Simulation summary

At the DFT-r2SCAN level, strontium nickel rhodium antimonide (SrNiRhSb$_{2}$) [P4/nmm] shows an absolute local spin moment on Rh including SOC of 0.35 Bohr magnetons and a total spin mag. moment incl. SO coupling of 0.43 μB per formula unit. At the r2SCAN+U level, rubidium yttrium plutonium oxide (Rb$_{2}$YPuO$_{6}$) [Fm$\bar{3}$m] shows an absolute local spin moment on Pu including SOC of 1.16 Bohr magnetons. At the DFT-r2SCAN level, protactinium plutonium zirconium nitride (Pa$_{2}$Pu$_{3}$ZrN$_{6}$) [C2/m] shows an absolute local spin moment on Pu including SOC of 4.24 Bohr magnetons and a total spin mag. moment incl. SO coupling of 15.18 μB per formula unit. At the DFT-r2SCAN level, Hf6MnIn2 [P-62m] shows an absolute local spin moment on Mn including SOC of 2.44 Bohr magnetons. At the DFT-r2SCAN level, the Ta-Nb-V compound Ta$_{2}$NbV [P4/mmm] shows an absolute local spin moment on V including SOC of 1.48 Bohr magnetons. At the r2SCAN+rVV10 level, thallium technetium bromide (TlTcBr$_{6}$) [C2/m] shows an absolute local spin moment on Tc including SOC of 1.81 Bohr magnetons. According to DFT-r2SCAN, chromium tin sulfide (Cr$_{3}$SnS$_{8}$) [R$\bar{3}$m] has an absolute local spin moment on Cr including SOC of 2.50 Bohr magnetons, an absolute local spin moment on S including SOC of 0.20 Bohr magnetons and a total spin mag. moment incl. SO coupling of 6.44 μB per formula unit. According to r2SCAN+U+rVV10, RbPbCrCl6 [P312] has an absolute local spin moment on Cr including SOC of 2.74 Bohr magnetons.